Calculated properties

In4GaAsSb4 in R3m was studied in PET-MAD-S 1.6 (machine-learned potential), where its lowest Γ-point phonon frequency excluding acoustic modes (imaginary reported as negative) equals 27.68 cm^-1. Sr2AuBiO6 in C2/m (ε_biax = +1.6% in the (010) plane) was studied in r2SCAN, where its lowest Γ-point phonon frequency excluding acoustic modes (imaginary reported as negative) equals 82.32 cm^-1, its ⟨ε∞⟩ equals 4.953 and its isotropically averaged refractive index n(λ → ∞) equals 2.226. Sr2CdSi in Amm2 was studied in PET-OMAD-S (machine-learned potential), where its lowest Γ-point phonon frequency excluding acoustic modes (imaginary reported as negative) equals 84.33 cm^-1. Within r2SCAN, La2CoSi in R3m is found to have a lowest Γ-point phonon frequency excluding acoustic modes (imaginary reported as negative) of 67.11 cm^-1. InAsO4 in I41/a was studied in LDA, where its lowest Γ-point phonon frequency excluding acoustic modes (imaginary reported as negative) equals 124.8 cm^-1. Within PET-OMat-S (machine-learned potential), CaPd2 in Imma is found to have a lowest Γ-point phonon frequency excluding acoustic modes (imaginary reported as negative) of 43.71 cm^-1. Within PBEsol, ZrGeO4 in I41/a (ε_biax = +1.5% in the (001) plane) is found to have a lowest Γ-point phonon frequency excluding acoustic modes (imaginary reported as negative) of 160.3 cm^-1. Re4FeAl5 in P4/mmm was studied in PET-OMat-S (machine-learned potential), where its lowest Γ-point phonon frequency excluding acoustic modes (imaginary reported as negative) equals 66.69 cm^-1. SrZn3Ga in I4mm was studied in PBEsol, where its lowest Γ-point phonon frequency excluding acoustic modes (imaginary reported as negative) equals 62.81 cm^-1. Pd3In in Pm-3m (+1.6% axial strain in the [110] direction) was studied in WC, where its lowest Γ-point phonon frequency excluding acoustic modes (imaginary reported as negative) equals 115.4 cm^-1. NaRbTe in P-62m was studied in PBEsol, where its lowest Γ-point phonon frequency excluding acoustic modes (imaginary reported as negative) equals -57.53 cm^-1. Within r2SCAN, Hf2TiRh in P4/mmm is found to have a lowest Γ-point phonon frequency excluding acoustic modes (imaginary reported as negative) of 83.94 cm^-1. cubic BaMoO3 (-2% axial strain in the [111] direction) was studied in SG4, where its lowest Γ-point phonon frequency excluding acoustic modes (imaginary reported as negative) equals 134.6 cm^-1. Within PBEsol, BaAgGe3 in I4mm is found to have a lowest Γ-point phonon frequency excluding acoustic modes (imaginary reported as negative) of 80.98 cm^-1. Within r2SCAN, SrAg5 in P6/mmm (at the lattice parameters of SrMg5) is found to have a lowest Γ-point phonon frequency excluding acoustic modes (imaginary reported as negative) of 27.08 cm^-1. Cd2Sn2ZnSe5 in R3m was studied in r2SCAN, where its lowest Γ-point phonon frequency excluding acoustic modes (imaginary reported as negative) equals -29.78 cm^-1.